Ti6C3O2N (C2/m, No. 12); r²SCAN; energy above hull 0.0 meV/atom; cohesive energy 6.93 eV/atom; states at Fermi level 0.31 per eV per atom; unenhanced Sommerfeld coefficient 8.6 mJ/(mol K²); density 5.15 g/cm³
Rb6I2BrCl2 (C2/m, No. 12); r2SCAN+rVV10; energy above hull 45 meV/atom; cohesive energy 2.86 eV/atom; states at Fermi level 0.05 per eV per atom; unenhanced Sommerfeld coefficient 1.3 mJ/(mol K²); density 3.04 g/cm³; formation energy with spin-orbit coupling -1.762 eV/atom